Simulation summary

r2SCAN + SOC gives CuMgP [Pnma, no. 62] (remark: The undoped crystal's own electrons and holes change the coefficient by 10 μV/K or more up to 10¹⁸ per cm³ at 300 K, up to 10¹⁹ at 600 K and up to 10²⁰ at 900 K, and the second set's often at heavier doping and lower temperature too. Those values, of which some even have their sign reversed, hang on the gap, and on giving electrons and holes the same relaxation time. r2SCAN usually makes a gap too narrow. HSE06 gives these bands a gap of 0.50 eV) an intrinsic σ/τ along c at 300 K of 0.024 ×10¹⁸ per Ω m s, an intrinsic σ/τ along c at 600 K of 0.50 ×10¹⁸ per Ω m s and an intrinsic σ/τ along c at 900 K of 1.8 ×10¹⁸ per Ω m s.